r²SCAN predicts that rhombohedral AlTa₃(PO₄)₆ (R3, #146) has a cohesive energy with spin-orbit coupling of 6.11 eV/atom.
r²SCAN predicts that tetragonal ordered Ta₀.₅Nb₀.₅O₂ (I4₁md, #109) has a cohesive energy with spin-orbit coupling of 7.00 eV/atom.